Formula  Space group  Method  Result
RbCr3S5  C2/m, monoclinic  r2SCAN  one-dimensional rms displacement of Rb atoms at 0 K 0.051 Å; one-dimensional rms displacement of Cr atoms at 0 K 0.042 Å; one-dimensional rms displacement of S atoms at 0 K 0.048 Å
AgIn2SbTe2  Cmc2_1, orthorhombic  r2SCAN+rVV10  one-dimensional rms displacement of Ag atoms at 0 K 0.053 Å; one-dimensional rms displacement of In atoms at 0 K 0.047 Å; one-dimensional rms displacement of Sb atoms at 0 K 0.044 Å; one-dimensional rms displacement of Te atoms at 0 K 0.043 Å
Ba5Er8Zn4O21  I4/m, tetragonal  r2SCAN  one-dimensional rms displacement of Ba atoms at 0 K 0.036 Å; one-dimensional rms displacement of Er atoms at 0 K 0.029 Å; one-dimensional rms displacement of Zn atoms at 0 K 0.039 Å; one-dimensional rms displacement of O atoms at 0 K 0.057 Å
CsRb3Mg2Pb2  Pm, monoclinic  r2SCAN  one-dimensional rms displacement of Cs atoms at 0 K 0.056 Å; one-dimensional rms displacement of Rb atoms at 0 K 0.065 Å; one-dimensional rms displacement of Mg atoms at 0 K 0.073 Å; one-dimensional rms displacement of Pb atoms at 0 K 0.046 Å